* rhombohedral perovskite BaCeO3, valence-band holes: HSE06 with spin–orbit coupling Seebeck coefficient α for a doping density of 1e+18/cm³ at 600 K 692 μV K⁻¹, Seebeck coefficient α for a doping density of 1e+19/cm³ at 600 K 495 μV K⁻¹, Seebeck coefficient α for a doping density of 1e+20/cm³ at 600 K 308 μV K⁻¹, Seebeck coefficient α for a doping density of 1e+21/cm³ at 600 K 164 μV K⁻¹
* SrHfO3 (R-3c, #167), electrons in the conduction band: HSE06 with spin–orbit coupling Seebeck coefficient α for a doping density of 1e+18/cm³ at 600 K -586 μV K⁻¹, Seebeck coefficient α for a doping density of 1e+19/cm³ at 600 K -391 μV K⁻¹, Seebeck coefficient α for a doping density of 1e+20/cm³ at 600 K -215 μV K⁻¹, Seebeck coefficient α for a doping density of 1e+21/cm³ at 600 K -91 μV K⁻¹
* ZnSnAs2 (R3m, #160), electrons in the conduction band: r²SCAN with spin–orbit coupling (remark: The undoped crystal's own electrons and holes change the coefficient by 10 μV/K or more up to 10¹⁹ per cm³ at 300 K, up to 10²⁰ at 600 K and up to 10²⁰ at 900 K, and the second set's often at heavier doping and lower temperature too. Those values hang on the gap, and on giving electrons and holes the same relaxation time. r2SCAN usually makes a gap too narrow. HSE06 gives these bands a gap of 0.04 eV) Seebeck coefficient α for a doping density of 1e+18/cm³ at 600 K -97 μV K⁻¹, Seebeck coefficient α for a doping density of 1e+19/cm³ at 600 K -124 μV K⁻¹, Seebeck coefficient α for a doping density of 1e+20/cm³ at 600 K -149 μV K⁻¹, Seebeck coefficient α for a doping density of 1e+21/cm³ at 600 K -48 μV K⁻¹
* Hg2CdTe2Se (Cmc21, #36), valence-band holes: HSE06 with spin–orbit coupling Seebeck coefficient α for a doping density of 1e+18/cm³ at 600 K -13 μV K⁻¹, Seebeck coefficient α for a doping density of 1e+19/cm³ at 600 K 335 μV K⁻¹, Seebeck coefficient α for a doping density of 1e+20/cm³ at 600 K 180 μV K⁻¹, Seebeck coefficient α for a doping density of 1e+21/cm³ at 600 K 53 μV K⁻¹
* CaHfGeO5 (C2/c), holes: r²SCAN with spin–orbit coupling Seebeck coefficient α for a doping density of 1e+18/cm³ at 600 K 761 μV K⁻¹, Seebeck coefficient α for a doping density of 1e+19/cm³ at 600 K 563 μV K⁻¹, Seebeck coefficient α for a doping density of 1e+20/cm³ at 600 K 365 μV K⁻¹, Seebeck coefficient α for a doping density of 1e+21/cm³ at 600 K 171 μV K⁻¹
* IrSiS (P21/c, #14), electrons in the conduction band: r²SCAN with spin–orbit coupling (remark: The undoped crystal's own electrons and holes change the coefficient by 10 μV/K or more up to 10¹⁸ per cm³ at 900 K, and the second set's often at heavier doping and lower temperature too. Those values hang on the gap, and on giving electrons and holes the same relaxation time. r2SCAN usually makes a gap too narrow. HSE06 gives these bands a gap of 1.75 eV) Seebeck coefficient α for a doping density of 1e+18/cm³ at 600 K -705 μV K⁻¹, Seebeck coefficient α for a doping density of 1e+19/cm³ at 600 K -506 μV K⁻¹, Seebeck coefficient α for a doping density of 1e+20/cm³ at 600 K -310 μV K⁻¹, Seebeck coefficient α for a doping density of 1e+21/cm³ at 600 K -125 μV K⁻¹
* CaB6 (Pm-3m), electrons: r²SCAN with spin–orbit coupling (remark: The undoped crystal's own electrons and holes change the coefficient by 10 μV/K or more up to 10²⁰ per cm³ at 300 K, up to 10²⁰ at 600 K and up to 10²⁰ at 900 K, and the second set's often at heavier doping and lower temperature too. Those values, of which some even have their sign reversed, hang on the overlap, and on giving electrons and holes the same relaxation time. r2SCAN can close a real gap. HSE06 gives these bands a gap of 0.37 eV) Seebeck coefficient α for a doping density of 1e+18/cm³ at 600 K 17 μV K⁻¹, Seebeck coefficient α for a doping density of 1e+19/cm³ at 600 K 7 μV K⁻¹, Seebeck coefficient α for a doping density of 1e+20/cm³ at 600 K -70 μV K⁻¹, Seebeck coefficient α for a doping density of 1e+21/cm³ at 600 K -39 μV K⁻¹
* SrZnO2 (Pnma), holes: r²SCAN with spin–orbit coupling Seebeck coefficient α for a doping density of 1e+18/cm³ at 600 K 767 μV K⁻¹, Seebeck coefficient α for a doping density of 1e+19/cm³ at 600 K 569 μV K⁻¹, Seebeck coefficient α for a doping density of 1e+20/cm³ at 600 K 370 μV K⁻¹, Seebeck coefficient α for a doping density of 1e+21/cm³ at 600 K 176 μV K⁻¹
* In2Te2Se (I41md), holes: r²SCAN with spin–orbit coupling Seebeck coefficient α for a doping density of 1e+18/cm³ at 600 K 587 μV K⁻¹, Seebeck coefficient α for a doping density of 1e+19/cm³ at 600 K 393 μV K⁻¹, Seebeck coefficient α for a doping density of 1e+20/cm³ at 600 K 224 μV K⁻¹, Seebeck coefficient α for a doping density of 1e+21/cm³ at 600 K 96 μV K⁻¹
* YSnF7 (P21/c, #14), electrons in the conduction band: HSE06 with spin–orbit coupling Seebeck coefficient α for a doping density of 1e+18/cm³ at 600 K -552 μV K⁻¹, Seebeck coefficient α for a doping density of 1e+19/cm³ at 600 K -355 μV K⁻¹, Seebeck coefficient α for a doping density of 1e+20/cm³ at 600 K -172 μV K⁻¹
* HgBeSe2 (I-42d), holes: r²SCAN with spin–orbit coupling Seebeck coefficient α for a doping density of 1e+18/cm³ at 600 K 609 μV K⁻¹, Seebeck coefficient α for a doping density of 1e+19/cm³ at 600 K 413 μV K⁻¹, Seebeck coefficient α for a doping density of 1e+20/cm³ at 600 K 230 μV K⁻¹, Seebeck coefficient α for a doping density of 1e+21/cm³ at 600 K 98 μV K⁻¹
* InMo3Se3 (P63/m, #176), valence-band holes: r²SCAN with spin–orbit coupling (remark: The undoped crystal's own electrons and holes change the coefficient by 10 μV/K or more up to 10²⁰ per cm³ at 300 K, up to 10²⁰ at 600 K and up to 10²⁰ at 900 K, and the second set's often at heavier doping and lower temperature too. Those values, of which some even have their sign reversed, hang on the overlap, and on giving electrons and holes the same relaxation time. r2SCAN can close a real gap. HSE06 gives these bands no gap) Seebeck coefficient α for a doping density of 1e+18/cm³ at 600 K 1 μV K⁻¹, Seebeck coefficient α for a doping density of 1e+20/cm³ at 600 K 1 μV K⁻¹, Seebeck coefficient α for a doping density of 1e+21/cm³ at 600 K -16 μV K⁻¹
* AgPN2 (I-42d, #122), electrons in the conduction band: HSE06 with spin–orbit coupling Seebeck coefficient α for a doping density of 1e+18/cm³ at 600 K -493 μV K⁻¹, Seebeck coefficient α for a doping density of 1e+19/cm³ at 600 K -298 μV K⁻¹, Seebeck coefficient α for a doping density of 1e+20/cm³ at 600 K -125 μV K⁻¹
* KTbS2 (R-3m, #166), electrons in the conduction band: r²SCAN with spin–orbit coupling Seebeck coefficient α for a doping density of 1e+18/cm³ at 600 K -627 μV K⁻¹, Seebeck coefficient α for a doping density of 1e+19/cm³ at 600 K -429 μV K⁻¹, Seebeck coefficient α for a doping density of 1e+20/cm³ at 600 K -237 μV K⁻¹, Seebeck coefficient α for a doping density of 1e+21/cm³ at 600 K -84 μV K⁻¹
* distorted-rutile NbO2 (I41/a, #88), electrons in the conduction band: r²SCAN with spin–orbit coupling (remark: The undoped crystal's own electrons and holes change the coefficient by 10 μV/K or more up to 10¹⁹ per cm³ at 600 K and up to 10²⁰ at 900 K, and the second set's often at heavier doping and lower temperature too. Those values hang on the gap, and on giving electrons and holes the same relaxation time. r2SCAN usually makes a gap too narrow. HSE06 gives these bands a gap of 1.49 eV) Seebeck coefficient α for a doping density of 1e+18/cm³ at 600 K -469 μV K⁻¹, Seebeck coefficient α for a doping density of 1e+19/cm³ at 600 K -579 μV K⁻¹, Seebeck coefficient α for a doping density of 1e+20/cm³ at 600 K -394 μV K⁻¹, Seebeck coefficient α for a doping density of 1e+21/cm³ at 600 K -199 μV K⁻¹
* Rb3PdF5 (P4/mbm), holes: HSE06 with spin–orbit coupling (remark: The holes are so heavy that they may hop rather than move in bands, which the calculation assumes) Seebeck coefficient α for a doping density of 1e+18/cm³ at 600 K 839 μV K⁻¹, Seebeck coefficient α for a doping density of 1e+19/cm³ at 600 K 641 μV K⁻¹, Seebeck coefficient α for a doping density of 1e+20/cm³ at 600 K 442 μV K⁻¹, Seebeck coefficient α for a doping density of 1e+21/cm³ at 600 K 241 μV K⁻¹